DFT results

[hybrid DFT (HSE06)] PbZnTe2 (R3m, no. 160): total spin moment per formula unit = 0.00 μB
[DFT-PBEsol] SnTe2 (P-3m1): total spin moment per formula unit = 0.00 μB
[hybrid DFT (HSE06)] ferberite (FeWO4) (P2/c, no. 13): total spin moment per formula unit = 0.00 μB
[DFT-PBEsol] awaruite (FeNi3): total spin moment per formula unit = 4.77 μB
[PBEsol+SOC] Mn4FePtNi4 (P4/m, no. 83) (remark: another spin order may be lower): total spin moment per formula unit = 20.43 μB
[DFT (r2SCAN)] YPt4In (F-43m, no. 216): total spin moment per formula unit = 0.00 μB
[r2SCAN+U] Sr7Cu8MgO16 (C2/m): total spin moment per formula unit = 0.00 μB
[DFT (LDA)] LaFeO3 (P4/mbm, no. 127) (remark: another spin order may be lower): total spin moment per formula unit = 3.09 μB
[DFT (r2SCAN)] Cs4CdSbAs (R3m, no. 160): total spin moment per formula unit = 0.00 μB
[r2SCAN+rVV10] Na3Ac2PuTe6 (C2/m): total spin moment per formula unit = 5.00 μB
[r2SCAN+U] CeU2O6 (Immm, no. 71): total spin moment per formula unit = 4.00 μB
[DFT-PBEsol] Mn2FeNi9 (P-3m1, no. 164): total spin moment per formula unit = 14.45 μB
[revTPSS] Mg4RhCu (P6222, no. 180): total spin moment per formula unit = 0.00 μB
[DFT (r2SCAN)] Sc4TlPbB6 (P3m1, no. 156): total spin moment per formula unit = 0.00 μB
[r2SCANh] cubic perovskite TlMnCl3 (Pm-3m, no. 221) (remark: in its own antiferromagnetic order): total spin moment per formula unit = 0.00 μB
[DFT (r2SCAN)] Cs3MgInSn3 (Pnma): total spin moment per formula unit = 0.00 μB
[MGGAC] V2MnIr2Ru (I4mm, no. 107) (remark: another spin order may be lower): total spin moment per formula unit = 6.57 μB
[DFT (r2SCAN)] BaMnF4 (Cmc21, no. 36): total spin moment per formula unit = 0.00 μB
[DFT-PBE] PdCo2Ni (P21/m, no. 11) (remark: another spin order may be lower): total spin moment per formula unit = 4.35 μB
[DFT-PBEsol] Mn8P2Sb5As (Cm, no. 8) (remark: another spin order may be lower): total spin moment per formula unit = 14.89 μB
[DFT (LDA)] FeRhPd2 (P4/mmm) (remark: another spin order may be lower): total spin moment per formula unit = 4.30 μB
[HSEsol] Fe6SiGe2 (P-62m, no. 189): total spin moment per formula unit = 13.98 μB
[r2SCAN+rVV10] Cd4BeS5 (I-4, no. 82): total spin moment per formula unit = 0.00 μB
[DFT (r2SCAN)] CoNiC2 (P4/mmm, no. 123) (remark: another spin order may be lower): total spin moment per formula unit = 1.15 μB